Calculated properties

| Crystal | Space group | Theory | Result |
|---|---|---|---|
| cubic potassium bismuthate (KBiO₃) | Pn3̄, cubic | r2SCAN | Bi–O nearest-neighbor distance 2.09 Å; K–O nearest-neighbor distance 2.71 Å |
| LaZrTi | P4/nmm | r2SCAN | nearest-neighbour Ti–Ti distance 2.74 Å; Zr–Ti nearest-neighbor distance 2.90 Å; La–Zr nearest-neighbor distance 3.45 Å |